Calculations on tetragonal Mn2NiPd in P4/mmm with r²SCAN yield a unit cell volume of 54.04 Å³, a number of atoms in the cell of 4 and a volume per atom of 13.51 Å³. Calculations on cubic NaO6OsRa2 in Fm-3m with r²SCAN yield a unit cell volume (Z = 4) of 594.8 Å³. With HSEsol, we obtain for cubic NNi3Sn in Pm-3m a unit cell volume of 55.57 Å³ and a number of atoms in the cell of 5. Calculations on LaRh3Pb2 in P6/mmm with r²SCAN yield a unit cell volume of 127.1 Å³, a number of formula units Z of 1 and a volume per atom of 21.19 Å³. Calculations on graphite (C) in P63/mmc with GFN1-xTB (tight binding) yield a unit cell volume of 34.18 Å³ and a number of atoms in the cell of 4. Calculations on orthorhombic Pd2Ta in Cmcm with HISS (remark: doubtful) yield a unit cell volume of 187.3 Å³ and a number of atoms in the cell of 12. Calculations on PtSi in I4/mcm with r²SCAN yield a unit cell volume (Z = 8) of 313.8 Å³. With r2SCAN+rVV10, we obtain for monoclinic GePuRbS3 in P2_1/m a unit cell volume of 344.2 Å³ and a number of atoms in the cell of 12. Calculations on VPd3 in Pm-3m with r2SCAN+rVV10 yield a unit cell volume (4 atoms) of 57.51 Å³. Calculations on Sn2S3Se in Pmc21 with PBE+D3(BJ) yield a unit cell volume (12 atoms) of 281.2 Å³. With rev-vdW-DF2, we obtain for monoclinic SSe5Sn3 in Cm a unit cell volume of 463.8 Å³ and a number of formula units Z of 2. With EAM (force field), we obtain for Co3Ni in Pmmn a unit cell volume of 88.72 Å³ and a number of atoms in the cell of 8.